hexagonal Au3Cu3Ga in P63/m
functional: GGA-PBEsol
volume of the conventional unit cell (Z = 2): 201.6 Å³
volume per atom: 14.40 Å³

tetragonal Au2UTe6 in P4/nmm
functional: r²SCAN+rVV10
unit cell volume: 505.6 Å³
number of formula units Z: 2

triclinic GeSbAs2Te in P1
functional: vdW-DF3-opt2
conventional cell volume (10 atoms): 257.8 Å³

In2GaAlAs4 in Fmm2
functional: GGA-PBE
conventional cell volume (64 atoms): 1692 Å³
volume per atom: 26.44 Å³

trigonal TiSi3O8 in P3m1
functional: SevenNet-l3i5+D3(BJ) (machine-learned potential)
conventional cell volume: 226.5 Å³
number of formula units Z: 1

trigonal ZrSSe in P-3m1
functional: r²SCAN+D3(BJ)
conventional cell volume (Z = 2): 144.7 Å³

rhombohedral CuSbTe2 in R-3m
functional: r²SCAN+rVV10
cell volume V (hexagonal axes, Z = 6): 669.1 Å³
volume per atom: 27.88 Å³

tetragonal NaKHgTe2 in P-4m2
functional: PET-MAD-S 1.6 (machine-learned potential)
volume of the unit cell: 186.0 Å³
number of formula units Z: 1
volume per atom: 37.20 Å³

orthorhombic Ba3NiO4 in Cmcm
functional: r²SCAN
unit cell volume: 592.6 Å³
number of atoms in the cell: 32

HfSiC2 in P3m1
functional: PET-OMAD-S (machine-learned potential)
cell volume V (Z = 3): 156.0 Å³

monoclinic Sr2CaWO6 in P21/c
functional: r²SCAN
unit-cell volume: 277.0 Å³
number of formula units Z: 2

Ag3PSe4 in Pmn21
functional: r²SCAN+rVV10
cell volume V: 380.0 Å³
number of formula units Z: 2

tetragonal Mo2PtNi in I4/mmm
functional: GGA-PBEsol
conventional cell volume (Z = 2): 111.0 Å³

monoclinic Ag6CuF8 in C2/m
functional: r²SCAN+U
unit cell volume: 426.3 Å³
number of formula units Z: 2
volume per atom: 14.21 Å³

monoclinic K2TaH7 in C2/c
functional: r²SCAN
cell volume V: 453.2 Å³
number of atoms in the cell: 40

Ta5B6 in Cmmm
functional: r²SCAN
unit-cell volume: 234.1 Å³
number of formula units Z: 2

rhombohedral Pd2Sn4Sb in R-3m
functional: SevenNet-0 (machine-learned potential)
unit cell volume (hexagonal axes, Z = 3): 516.8 Å³

cubic Dy2IrNi in Fm-3m
functional: PET-OMat-S (machine-learned potential)
unit cell volume (16 atoms): 314.5 Å³

tetragonal TmMnP2 in P4/nmm
functional: GGA-PBE
conventional cell volume (8 atoms): 129.1 Å³
volume per atom: 16.14 Å³

orthorhombic CsRh3PtGe3 in Cmme
functional: r²SCAN
conventional cell volume (32 atoms): 684.5 Å³

orthorhombic CuAuIn in Imma
functional: r²SCAN
cell volume (Z = 4): 229.6 Å³

MgZrN2 in I41/amd
functional: GGA-PBEsol
cell volume V: 180.6 Å³
number of atoms in the cell: 16

Ti2Ag3 in C2/m
functional: r²SCAN
conventional cell volume (Z = 2): 171.9 Å³

tetragonal K2Ba2OTe2 in I4/mmm
functional: HSE
conventional cell volume: 508.2 Å³
number of formula units Z: 2

alpha-KHF2
functional: HSE
volume of the conventional unit cell: 221.8 Å³
number of atoms in the cell: 16
volume per atom: 13.86 Å³

FeNi4 in Immm
functional: PET-OMat-S (machine-learned potential)
unit-cell volume (Z = 2): 109.5 Å³
volume per atom: 10.95 Å³

hexagonal Mo2InC in P-6m2
functional: SCAN
unit cell volume (4 atoms): 57.10 Å³

cubic SrPd4Sn12 in Im-3
functional: r²SCAN
unit cell volume (Z = 2): 852.4 Å³

CuHg2GaTe3S in P1
functional: PET-OMat-S (machine-learned potential)
conventional cell volume (8 atoms): 237.2 Å³

tetragonal NiCu4 in I4/m
functional: HSE
volume of the unit cell (Z = 2): 116.0 Å³
volume per atom: 11.60 Å³

trigonal Hf32CuC28S8 in P-3m1
functional: r²SCAN
unit cell volume (Z = 1): 954.3 Å³

KAuO2 in P21/c
functional: GGA-PBE
unit cell volume (8 atoms): 131.6 Å³